Compound; Symmetry; Theory; Remark; Relative total energy (P-3m1 phase taken as zero) [meV/atom]
CoRh; R-3m; DFT-PBEsol; doubtful: it includes the strain energy of another functional's geometry; 11.63